Within PET-MAD-S 1.6+D3(BJ) (machine-learned potential), magnesium metagermanate ilmenite is found to have a unit cell volume (hexagonal axes) of 288.4 Å³ and a number of atoms in the cell of 30.
GeSb2Se4 in I-4m2, #119 was studied in AM05, where its unit cell volume equals 357.6 Å³ and its number of formula units Z equals 2.
SnZrSrBaO6 in P4/nmm, #129 was studied in rigid-ion Morse (force field), where its cell volume (20 atoms) equals 283.9 Å³ and its volume per atom equals 14.20 Å³.
cubic tantalum mononitride was studied in revPBE, where its cell volume equals 87.15 Å³ and its number of formula units Z equals 4.